Formula & Symmetry & Theory & Result \\
\hline
tetragonal AgBaSeF & P4/nmm & r2SCAN & unit cell volume 179.9 Å³; number of formula units Z 2; volume per atom 22.48 Å³ \\
monoclinic Li$_2$CO$_3$ & Cc & r2SCAN0 & unit cell volume 212.6 Å³; number of atoms in the cell 24 \\
hexagonal barium silver gold phosphide Ba$_2$AgAuP$_2$ & P$\bar{6}$m2 & r2SCAN & unit cell volume 155.9 Å³; number of formula units Z 1 \\
cubic intermetallic MnCo & Pm$\bar{3}$m & r2SCAN & unit cell volume (Z = 1) 22.92 Å³ \\
tetragonal yttrium nickel platinum silicide Y$_2$NiPt$_4$Si$_3$ & P$\bar{4}$m2 & r2SCAN & unit cell volume 170.2 Å³; number of atoms in the cell 10; volume per atom 17.02 Å³ \\
orthorhombic HgCu$_2$SiSe$_2$Te$_2$ & Fmm2 & PBEsol & unit cell volume (Z = 4) 791.7 Å³ \\
orthorhombic barium strontium tin oxide Ba$_2$SrSn$_3$O$_9$ & Cmmm & PBE & unit cell volume (Z = 2) 442.7 Å³ \\
monoclinic Y$_6$C$_3$Se$_2$S & C2/m & SevenNet-l3i5 (machine-learned potential) & unit cell volume 476.8 Å³; number of atoms in the cell 24; volume per atom 19.87 Å³ \\